Calculations on a phosphorus-site vacancy (V_{P}) in tetragonal ZnP2 (Wyckoff position 8b at (0.01, 0.02, 0.37)) with r2SCAN with HSE06 band edges yield an emission width at 300 K (hole capture at charge -1) of 0.32 eV.

With r2SCAN+rVV10 with HSE06 band edges, we obtain for antisite selenium on the zinc sublattice (Se_{Zn}) in Cd4ZnSe5 in R3m an emission width at 300 K (electron capture at charge +1) of 0.40 eV.

With r2SCAN with HSE06 band edges, we obtain for an oxygen-site vacancy (V_{O}) in ZrO2 in P4_2/nmc (remark: further charges may be stable) an emission width at 300 K (hole capture at charge 0) of 0.61 eV.

With DD-RSH-CAM, we obtain for carbon at the oxygen position (C_{O}) in MgO an emission width at 300 K (hole capture at charge -1) of 0.75 eV.

With r2SCAN with HSE06 band edges, we obtain for interstitial Se in chalcopyrite AgAlSe2 in I-42d (remark: further charges may be stable) an emission width at 300 K (electron capture at charge +1) of 0.23 eV.

Calculations on an oxygen-site vacancy (v_{O}) in BiZn2VO6 in P-1 (Wyck. 2i, x/a = 0.44, y/b = 0.62, z/c = 0.19) with r2SCAN with HSE06 band edges yield an emission width at 300 K (hole capture at charge +1) of 0.70 eV.

Calculations on a germanium-site vacancy (V_{Ge}) in MgGa2GeN4 in I-42m with r2SCAN with HSE06 band edges (remark: further charges may be stable) yield an emission width at 300 K (hole capture at charge 0) of 0.53 eV.

Calculations on interstitial Sc in ScInO3 in R-3 with r2SCAN with HSE06 band edges (remark: further charges may be stable) yield an emission width at 300 K (hole capture at charge +2) of 0.65 eV.

Calculations on fluorine at the oxygen position (F_{O}) in La2Zr2O7 in C2/m (Wyckoff position 2c at (0, 0, 0.5)) with r2SCAN with HSE06 band edges (remark: further charges may be stable) yield an emission width at 300 K (hole capture at charge 0) of 0.72 eV.

With r2SCAN with HSE06 band edges, we obtain for a silicon-site vacancy (V_{Si}) in Ge7Si25 in P1 (Wyckoff position 1a (0.87, 0.88, 0.13)) (remark: further charges may be stable) an emission width at 300 K (hole capture at charge -2) of 0.24 eV.